Task: estimate the r²SCAN result for Hg2SiSe4 (I-42m, #121).
Answer: unit cell volume (Z = 2) 394.5 Å³

Q: What does r²SCAN give for YBiO3 (R-3)?
A: The cell volume V (hexagonal axes, Z = 6) is 463.8 Å³.

Q: What does r²SCAN give for AuCrGeSe3 (Cmcm)?
A: The unit cell volume (24 atoms) is 517.2 Å³.

Q: What does MACE-MPA-0 (machine-learned potential) give for Cs2CdTiO4 (I-4, #82)?
A: The unit-cell volume is 342.0 Å³, the number of atoms in the cell is 16 and the volume per atom is 21.37 Å³.